Calculated properties

Tc4NbSc (F-43m) by DFT-r2SCAN → density ρ 9.00 g/cm3, energy relative to the most stable decomposition products 124 meV/atom, atomization energy per atom 6.11 eV atom⁻¹, electronic DOS g(E_F) 1.14 per eV per atom